Computed values

* SrRh4In2Ge4 (space group I-42m): r²SCAN absorption of a small sphere in water (400 to 700 nm) 9.7 μm²/μm³, absorption of a small sphere in water (700 to 1350 nm) 2.5 μm²/μm³
* tetragonal Sr2IrPd3Ge4 (space group P-4m2): r²SCAN absorption of a small sphere in water (400 to 700 nm) 31 μm²/μm³, absorption of a small sphere in water (700 to 1350 nm) 4.8 μm²/μm³
* tetragonal BaIn3Ga (space group I4mm): r²SCAN absorption of a small sphere in water (400 to 700 nm) 12 μm²/μm³, absorption of a small sphere in water (700 to 1350 nm) 4.8 μm²/μm³
* tetragonal Sc2CoNi (space group P4/mmm): r²SCAN absorption of a small sphere in water (400 to 700 nm) 16 μm²/μm³, absorption of a small sphere in water (700 to 1350 nm) 8.5 μm²/μm³
* orthorhombic La2Zn2In (space group Cmmm): r²SCAN absorption of a small sphere in water (400 to 700 nm) 20 μm²/μm³, absorption of a small sphere in water (700 to 1350 nm) 6.2 μm²/μm³
* RuRh2Au (space group P4/mmm): r²SCAN absorption of a small sphere in water (400 to 700 nm) 8.0 μm²/μm³, absorption of a small sphere in water (700 to 1350 nm) 1.7 μm²/μm³
* tetragonal YCo2NiB (space group P4/mmm): r²SCAN absorption of a small sphere in water (400 to 700 nm) 17 μm²/μm³, absorption of a small sphere in water (700 to 1350 nm) 4.4 μm²/μm³
* Sr3YB24 (space group Pmmm): r²SCAN absorption of a small sphere in water (400 to 700 nm) 3.6 μm²/μm³, absorption of a small sphere in water (700 to 1350 nm) 12 μm²/μm³
* trigonal Mg7Al13 (space group P-3m1): r²SCAN absorption of a small sphere in water (400 to 700 nm) 5.0 μm²/μm³, absorption of a small sphere in water (700 to 1350 nm) 1.4 μm²/μm³
* tetragonal CaZr2Rh3 (space group P4/mmm): r²SCAN absorption of a small sphere in water (400 to 700 nm) 16 μm²/μm³, absorption of a small sphere in water (700 to 1350 nm) 7.2 μm²/μm³
* orthorhombic TbNiAl4 (space group Cmcm): r²SCAN absorption of a small sphere in water (400 to 700 nm) 12 μm²/μm³, absorption of a small sphere in water (700 to 1350 nm) 4.8 μm²/μm³
* hexagonal SrPd5 (space group P6/mmm): r²SCAN absorption of a small sphere in water (400 to 700 nm) 20 μm²/μm³, absorption of a small sphere in water (700 to 1350 nm) 4.3 μm²/μm³
* LaCu5Zn7 (space group Imm2): r²SCAN absorption of a small sphere in water (400 to 700 nm) 19 μm²/μm³, absorption of a small sphere in water (700 to 1350 nm) 3.6 μm²/μm³
* cubic MgRhIrSi (space group F-43m): r²SCAN absorption of a small sphere in water (400 to 700 nm) 16 μm²/μm³, absorption of a small sphere in water (700 to 1350 nm) 6.3 μm²/μm³
* tetragonal PdPtAuSn (space group I-4m2): r²SCAN absorption of a small sphere in water (400 to 700 nm) 19 μm²/μm³, absorption of a small sphere in water (700 to 1350 nm) 7.3 μm²/μm³
* MgHfRhPt (space group F-43m): r²SCAN absorption of a small sphere in water (400 to 700 nm) 23 μm²/μm³, absorption of a small sphere in water (700 to 1350 nm) 6.4 μm²/μm³
* LaNiAs2 (space group P4/nmm): r²SCAN absorption of a small sphere in water (400 to 700 nm) 21 μm²/μm³, absorption of a small sphere in water (700 to 1350 nm) 6.1 μm²/μm³
* monoclinic LaMg3Ni (space group P2_1/m): r²SCAN absorption of a small sphere in water (400 to 700 nm) 17 μm²/μm³, absorption of a small sphere in water (700 to 1350 nm) 4.2 μm²/μm³
* hexagonal Nb9PdAs7 (space group P-6): r²SCAN absorption of a small sphere in water (400 to 700 nm) 13 μm²/μm³, absorption of a small sphere in water (700 to 1350 nm) 4.7 μm²/μm³
* Hf3Ir2Zn (space group Cmmm): r²SCAN absorption of a small sphere in water (400 to 700 nm) 16 μm²/μm³, absorption of a small sphere in water (700 to 1350 nm) 4.7 μm²/μm³
* cubic YPtCuIn (space group F-43m): r²SCAN absorption of a small sphere in water (400 to 700 nm) 28 μm²/μm³, absorption of a small sphere in water (700 to 1350 nm) 3.9 μm²/μm³
* trigonal Zn7Ga2 (space group P-31m): r²SCAN absorption of a small sphere in water (400 to 700 nm) 5.8 μm²/μm³, absorption of a small sphere in water (700 to 1350 nm) 0.68 μm²/μm³
* orthorhombic CaCu3Al2 (space group Cmmm): r²SCAN absorption of a small sphere in water (400 to 700 nm) 25 μm²/μm³, absorption of a small sphere in water (700 to 1350 nm) 4.3 μm²/μm³
* Ba5GeSi2 (space group I4/mcm): r²SCAN absorption of a small sphere in water (400 to 700 nm) 19 μm²/μm³, absorption of a small sphere in water (700 to 1350 nm) 5.1 μm²/μm³